DFT results

formula	symmetry	theory	remark	result
tetragonal RbCrF3 perovskite	-	r2SCAN+rVV10	-	net magnetic moment 0.00 μB/formula unit
Li3Fe2O5	C2/c	r2SCAN+U	-	total magnetic moment 0.00 μB per formula unit
AuThN	I41/amd	r2SCAN	-	total magnetic moment 0.00 μB per formula unit
KCaRu4As4	P4/mmm	r2SCAN	-	magnetic moment per formula unit 0.00 μB
Ni3Cu3Te	P63/mmc	r2SCAN	the magnetic order is undecided	net magnetic moment 0.67 μB per formula unit
Ti6CN5	C2/m	r2SCAN	-	net moment 0.00 μB/formula unit
gallium vanadate (GaVO4)	Cmcm	HSE06	-	net magnetic moment 0.00 μB per formula unit
Mg(VO)2(PO4)2·4H2O	I4/m	r2SCAN+U	-	net magnetic moment 2.00 μB per formula unit
BaSr2CrF8	P-1	MS1	-	magnetic moment 4.00 μB/formula unit
FePd3Ni4	I4/mmm	PBEsol	another spin order may be lower	total spin moment 6.49 μB per formula unit
Ag2ZrV5Te8	P-1	r2SCAN	-	total magnetic moment 0.00 μB per formula unit
ferric arsenate (FeAsO4)	P21/c	r2SCAN+U	-	net magnetic moment 0.00 μB per formula unit